We ran r²SCAN+rVV10 with HSE06 band edges on the point defect V_O in magnesium telluromolybdate (#18) (crystallographic site 4c, frac. coords. [0.15, 0.28, 0.57]) (remark: further charges may be stable) and found that its unpaired-spin count for q = +2 is 0.00, its unpaired-spin count for q = +1 is 1 and its unpaired-spin count for q = -2 is 0.00.
When Hf4N3 (#12) is calculated with r²SCAN, the Hf 5d partial density of states at the Fermi level per eV per Hf atom is 0.50 and the N 2p partial density of states at the Fermi level per eV per N atom is 0.13.
When CuCoO3 (R-3) is calculated with r²SCAN+U, the elastic stiffness C11 is 394 GPa, the elastic stiffness C12 is 152 GPa, the elastic stiffness C13 is 155 GPa, the elastic stiffness C33 is 338 GPa, the elastic stiffness C44 is 136 GPa and the elastic stiffness C14 is -7.7 GPa.
When ZnGe2Br6 (#15) is calculated with HSE, the calculated band gap is 2.94 eV.